Computed values

MnAu₅ [P6̄2m] by vdW-DF-cx (remark: other calculations of this phase find no net moment) -> magnetic moment 4.28 μB/formula unit
LuGa₈V₇O₂₄ [P3̄m1] by r2SCAN+U (remark: the magnetic order is undecided) -> magnetic moment 14.0 μB/formula unit
rock-salt MgS [Fm3̄m] by PBEsol -> magnetic moment 0.00 μB/formula unit
Rh₂CoAl [Fm3̄m] by r²SCAN -> magnetic moment 2.98 μB/formula unit
ScPt₇Ge₂ [I4/mmm] by r²SCAN -> magnetic moment 0.00 μB/formula unit
Ti6Ge5 [Ibam] by r²SCAN -> magnetic moment 0.00 μB/formula unit
Ni₂Pd₇ [Fmmm] by HSE06 (remark: another spin order may be lower) -> magnetic moment 4.56 μB/formula unit
Na8Zr18N27 [P-3m1] by r²SCAN -> magnetic moment 0.00 μB/formula unit